Task: estimate the PBEsol result for Mg2GeSe4 in Fd-3m.
Answer: cell volume V (56 atoms) 1280 Å³

Q: What does PBEsol give for Ga5AlP2As4 in No. 146?
A: The cell volume V (hexagonal axes, Z = 3) is 785.3 Å³.

Q: What does MACE-MPA-0 (machine-learned potential) give for rock-salt SnP in Fm-3m?
A: The cell volume V (8 atoms) is 171.1 Å³ and the volume per atom is 21.39 Å³.

Task: estimate the TM result for TiNb4 in No. 166.
Answer: cell volume V (hexagonal axes) 264.4 Å³ and number of formula units Z 3

Q: What does Stillinger-Weber (force field) give for Cd4Te3Se in No. 215?
A: The cell volume V is 258.6 Å³, the number of formula units Z is 1 and the volume per atom is 32.33 Å³.

Q: What does LDA give for TaPtS4 in No. 10?
A: The cell volume V (Z = 1) is 110.0 Å³.

Task: estimate the rVV10 result for Mo2W2S5Te3 in P3m1.
Answer: cell volume V 254.4 Å³ and number of formula units Z 1

Task: estimate the r2SCAN result for LiYSeTe in No. 156.
Answer: cell volume V 113.4 Å³, number of atoms in the cell 4 and volume per atom 28.36 Å³